Compound, Symmetry, Case, Theory, Remark, Result
AlSiO3, -, "(10-10)-oriented slab, ~8 Å thick, indexed on the ordered crystal's axes, outermost O replaced by Se", DFT (r2SCAN), -, IP 5.2 eV
CdGeAsP, Cc, at 300 K, DFT (r2SCAN), -, percentage ratio of third-order to harmonic forces under classical thermal sampling 17; four-phonon percentage of the total scattering rate of heat-carrying phonons 11; coherences' conductivity κ_C as a percentage of total lattice thermal conductivity 1
ordered Cd0.5Zn0.5Te, "R3m, no. 160", "N_Te center, position 3a, x/a = 0, y/b = 0, z/c = 0.62", hybrid DFT (HSE06), -, (0/−) defect level above the top of the valence band 0.06 eV; (0/−) defect level below the bottom of the conduction band 1.62 eV
ordered Bi2Te2.5Se0.5, "C2/m, no. 12", -, r²SCAN+rVV10, -, Bader partial charge averaged over Bi sites 0.82 e; Bader partial charge averaged over Te sites -0.49 e; Bader partial charge averaged over Se sites -0.81 e
Cu2Zn3O5, R3m, -, DFT (r2SCAN), -, frequency of the lowest Γ-point optical mode (negative values denote imaginary frequencies) 46.24 cm⁻¹
CuGeAsS, "R3m, no. 160", Mg_Cu center, r²SCAN with HSE06 band edges, -, (+/0) defect level above the top of the valence band 0.37 eV; (+/0) defect level below the bottom of the conduction band 0.02 eV
amorphous Ge58Si42 oxide, -, -, r²SCAN+rVV10, a learned potential made the glass; this method failed its lab check; its conductivities tend to be low, thermal conductivity at 600 K from Allen-Feldman theory 0.730 W/m·K
hexagonal lanthanum(III) oxide, "P-3m1, no. 164", H_i-Al_La, PBE0, -, (+/−) defect level above the top of the valence band 4.00 eV